First-principles data

1. Hf5Te4 in I4/m: r2SCAN+rVV10 density ρ 10.86 g/cm^3, E_compound − E_competing phases 10 meV per atom, atomisation energy per atom 5.57 eV per atom, DOS(E_F) 0.57 per eV per atom
2. Mn3Ni2Sb2 in P-4m2: DFT-r2SCAN density ρ 7.84 g/cm^3, E_compound − E_competing phases 94 meV per atom, atomisation energy per atom 3.67 eV per atom, DOS(E_F) 0.36 per eV per atom
3. Y₄As₂Te₃ in No. 166: r2SCAN+rVV10 density ρ 5.45 g/cm^3, E_compound − E_competing phases 108 meV per atom, atomisation energy per atom 5.09 eV per atom
4. RbAlO₂ in No. 33: DFT-PBE density ρ 3.72 g/cm^3, E_compound − E_competing phases -146 meV per atom, atomisation energy per atom 5.12 eV per atom
5. LiAgS in No. 70: DFT-r2SCAN density ρ 4.32 g/cm^3, E_compound − E_competing phases -6 meV per atom, atomisation energy per atom 3.29 eV per atom
6. hexagonal MnAs: DFT-r2SCAN density ρ 6.21 g/cm^3, E_compound − E_competing phases -72 meV per atom, atomisation energy per atom 3.50 eV per atom, DOS(E_F) 0.40 per eV per atom [measured: density 6.18 g/cm³]
7. K₂SCl₆ in No. 225: DFT-r2SCAN density ρ 2.31 g/cm^3, E_compound − E_competing phases -23 meV per atom, atomisation energy per atom 2.54 eV per atom
8. MgFeBeH₆ in No. 146: DFT-r2SCAN density ρ 2.55 g/cm^3, atomisation energy per atom 2.84 eV per atom
9. CsCl-type KH in Pm-3m: r2SCAN+rVV10 density ρ 1.79 g/cm^3, E_compound − E_competing phases 44 meV per atom, atomisation energy per atom 1.89 eV per atom [measured: KH (Fm-3m): density 1.43 g/cm³ (298 K), cohesive energy 88 kcal/mol]
10. Hg2PO3F in Cm: vdW-DF3-opt2 density ρ 6.60 g/cm^3, E_compound − E_competing phases 60 meV per atom
11. Li₉MoTc₇O₃₂ in No. 8: DFT-r2SCAN density ρ 3.50 g/cm^3, E_compound − E_competing phases 34 meV per atom, atomisation energy per atom 4.99 eV per atom
12. RaLaCo2O5 in C2/m: r2SCAN+U density ρ 7.39 g/cm^3, E_compound − E_competing phases -7 meV per atom
13. K₂Ga₄O₇ in No. 162: DFT-r2SCAN density ρ 5.04 g/cm^3, atomisation energy per atom 4.60 eV per atom
14. V4Co2Ni3Si3 in Amm2: DFT-r2SCAN density ρ 6.92 g/cm^3, E_compound − E_competing phases 30 meV per atom, atomisation energy per atom 5.15 eV per atom, DOS(E_F) 0.68 per eV per atom
15. Sr₂CoO₃F in No. 42: r2SCAN+U density ρ 5.25 g/cm^3, E_compound − E_competing phases 21 meV per atom
16. UO₃ in No. 127, spin-restricted: DFT-r2SCAN density ρ 6.53 g/cm^3, atomisation energy per atom 6.73 eV per atom [measured: UO3 (orthorhombic): density 7.29 g/cm³]
17. Pb₂TiReO₆ in No. 74: r2SCAN+U density ρ 8.93 g/cm^3, E_compound − E_competing phases 41 meV per atom, DOS(E_F) 0.26 per eV per atom
18. MnAlF₅ in No. 63: r2SCAN+U+rVV10 density ρ 3.51 g/cm^3, E_compound − E_competing phases 16 meV per atom [measured: MnAlF5 (Ama2): density 3.52 g/cm³ (pycnometry)]
19. Mg5Au2P4 in P-42m: DFT-PBE density ρ 4.70 g/cm^3, E_compound − E_competing phases 120 meV per atom, atomisation energy per atom 2.95 eV per atom, DOS(E_F) 0.03 per eV per atom
20. La2O3-type U₂N₃: DFT-r2SCAN density ρ 12.54 g/cm^3, E_compound − E_competing phases 27 meV per atom, atomisation energy per atom 6.70 eV per atom, DOS(E_F) 0.35 per eV per atom [measured: density 12.45 g/cm³ (β, hexagonal)]
21. Tl(IO₃)₃ in No. 148: r2SCAN+rVV10 density ρ 6.13 g/cm^3, E_compound − E_competing phases -28 meV per atom, atomisation energy per atom 2.93 eV per atom
22. Li₃ScBi₂ in No. 164: DFT-r2SCAN density ρ 6.35 g/cm^3, E_compound − E_competing phases 9 meV per atom, atomisation energy per atom 2.91 eV per atom, DOS(E_F) 0.08 per eV per atom
23. MgSeO₄ in No. 63: DFT-PBE density ρ 3.63 g/cm^3, E_compound − E_competing phases -64 meV per atom, atomisation energy per atom 4.17 eV per atom
24. PrIr₂B₂ in No. 70, spin-restricted: DFT-PBE density ρ 11.87 g/cm^3, DOS(E_F) 0.44 per eV per atom